formula & space group & system & method & remark & result & expt. \\
\hline
tetragonal Zr5Mn4Fe & No. 123 & - & r²SCAN & - & intensity reflection coefficient at 450 nm 43 %; intensity reflection coefficient at 550 nm 44 %; intensity reflection coefficient at 633 nm 48 %; intensity reflection coefficient at 650 nm 49 % & - \\
orthorhombic K3CoO2 & No. 62 & - & r²SCAN & - & shear modulus of elasticity 10.3 GPa; E-modulus 27.7 GPa; Poisson ratio 0.34; mass density 2.70 g/cc; B 29.1 GPa; universal anisotropy index A^U 0.18 & - \\
orthorhombic Sc3Sb2Se & No. 71 & - & r2SCAN+rVV10 & - & mass density 5.39 g/cc; E_compound − E_competing phases 17 meV atom⁻¹; cohesive energy per atom 4.86 eV atom⁻¹; Fermi-level density of states 0.36 per eV per atom & - \\
triclinic CaFeSi2O6 & No. 2 & - & HSE06 & - & calculated minimum direct band gap 3.77 eV & - \\
tetragonal CaMnPtGe2 & No. 119 & - & r²SCAN & - & Ca-site Vzz -0.51 ×10²¹ V/m²; asymmetry parameter η of the Ca EFG tensor 0.19; Ca NQCC (absolute value) 0.506 MHz; Ca NQR frequency ν_NQR (highest line) 0.108 MHz; asymmetry parameter η of the Mn EFG tensor 0.99 & - \\
HfZrO4 & Pc & Sc on Hf's site next to Sc on Hf's site, an ordered alloy & r²SCAN & the host may rearrange around Sc_Hf–Sc_Hf(+1); the host may rearrange around Sc_Hf(+1) & Eb ((Sc_{Hf}-Sc_{Hf})^• from Sc_{Hf}^× + Sc_{Hf}^•, positive if bound) 0.67 eV & - \\
orthorhombic Na2CdBr4 & No. 65 & - & PBEsol & - & isotropic shear modulus μ (Hill approximation) 9.05 GPa; E_VRH 22.69 GPa; ν (Hill average) 0.254; polycrystalline longitudinal elastic wave velocity vl 2.646 km/s; transverse acoustic velocity vT in polycrystalline form 1.520 km/s; Debye temperature ΘD from the average sound velocity 163.7 K & - \\
monoclinic ZnWO4 & No. 14 & - & r²SCAN & - & mean Zn Bader volume 9.0 Å3; mean W Bader volume 8.6 Å3; mean O Bader volume 12.3 Å3 & - \\
InAl4P3Sb2 & R3m & - & AK13 & - & CBM effective mass 0.29 m_e & - \\
rhombohedral DyMg3Ni8 & No. 160 & - & r²SCAN & - & atomic volume 13.3 Å³/atom & - \\
cubic Nb2Mn21B6 & No. 225 & - & r²SCAN & - & Nb 4d PDOS per atom integrated over occupied states 4.4; normalized first moment of the occupied Nb 4d projected density of states about EF -2.23 eV; Mn 3d PDOS per atom integrated over occupied states 5.7; normalized first moment of the occupied Mn 3d projected density of states about EF -2.57 eV; B 2p PDOS per atom integrated over occupied states 2.9; normalized first moment of the occupied B 2p projected density of states about EF -3.81 eV & - \\
cubic RuIrZnGa & No. 216 & - & r²SCAN & - & atomic volume 13.5 Å³/atom & - \\
tetragonal BaLa2ZnO5 & No. 140 & - & BLYP & - & static εr 51.7 & static permittivity = 20.3 (ceramic, at microwave frequency) \\
monoclinic Sc6GaP2Se3 & No. 12 & - & r²SCAN & - & ⟨ε2^inter⟩ (800–2500 nm) 15 & - \\
orthorhombic Gd2PuO6 & No. 71 & - & r2SCAN+U & - & magnetization M 1.78 μB/atom & - \\
trigonal Ge4SiC & No. 156 & - & GFN1-xTB (tight binding) & without LO-TO splitting & highest-frequency Γ mode without LO–TO splitting 480 cm⁻¹ & - \\